Q: What does DFT-PBE give for tetragonal O4SiSn (No. 109)?
A: The volume of the conventional unit cell is 251.1 Å³ and the number of formula units Z is 4.

Task: estimate the DFT-r2SCAN result for monoclinic Al2Li2Se3Te (No. 5).
Answer: unit cell volume 397.1 Å³ and number of atoms in the cell 16

Task: estimate the PET-OMat-S (machine-learned potential) result for B2 AlPt (No. 221).
Answer: volume of the conventional unit cell 29.52 Å³, number of atoms in the cell 2 and volume per atom 14.76 Å³

Q: What does DFT-r2SCAN give for monoclinic K14S30Sc5TlY10 (No. 5)?
A: The cell volume V is 2994 Å³, the number of atoms in the cell is 120 and the volume per atom is 24.95 Å³.

Q: What does DFT-r2SCAN give for Co4Zn3 (I4/mmm)?
A: The unit cell volume is 166.3 Å³ and the number of atoms in the cell is 14.

Q: What does DFT (LDA) give for CdI2-type manganous iodide?
A: The unit cell volume (Z = 1) is 90.18 Å³.

Task: estimate the PET-MAD-S 1.6 (machine-learned potential) result for elpasolite cesium lithium lanthanum chloride (No. 225).
Answer: unit cell volume (Z = 4) 1229 Å³

Q: What does r²SCAN+rVV10 give for Cs2CdBr6 (P21/c)?
A: The unit cell volume is 672.5 Å³ and the number of formula units Z is 2.

Q: What does DFT-r2SCAN give for cubic BaHg3O12Ti4 (No. 204)?
A: The unit cell volume (40 atoms) is 468.0 Å³.

Q: What does PET-MAD-S 1.6 (machine-learned potential) give for orthorhombic FrI4K3 (No. 65)?
A: The conventional cell volume is 793.2 Å³ and the number of atoms in the cell is 16.

Task: estimate the r²SCAN+D3(BJ) result for orthorhombic Hf2S2SeTe (No. 26) (remark: doubtful).
Answer: cell volume V 308.4 Å³, number of formula units Z 2 and volume per atom 25.70 Å³

Q: What does optB86b-vdW give for rhombohedral As2Pb3 (No. 166)?
A: The unit-cell volume (hexagonal axes) is 435.6 Å³ and the number of atoms in the cell is 15.